MnS6F2 (C2/m) by r2SCAN+rVV10 (remark: not the ground state) -> net magnetic moment 0.6 μB per atom
C₂₂H₂₈CoN₂O₁₀ (P1̄) by r2SCAN+rVV10 -> net magnetic moment 0.0 μB per atom
Al₄GdCa (F4̄3m) by DFT (r2SCAN) -> net magnetic moment 0.0 μB per atom
PuRh3B2 (P6/mmm) by PBEsol+SOC -> net magnetic moment 0.8 μB per atom